First-principles data

With r²SCAN, we obtain for BaTa2N4 (space group Cmcm) a unit cell volume of 373.2 Å³ and a number of formula units Z of 4.

With PET-OMAD-S (machine-learned potential), we obtain for Li2Te (space group P63/mmc) a unit cell volume of 134.5 Å³, a number of atoms in the cell of 6 and a volume per atom of 22.42 Å³.

With r²SCAN, we obtain for body-centered cubic Ra a unit cell volume of 145.3 Å³ and a number of atoms in the cell of 2.

Calculations on Pd2MnNiO4 (space group P2/m) with SevenNet-0 (machine-learned potential) yield a unit cell volume (8 atoms) of 96.21 Å³ and a volume per atom of 12.03 Å³.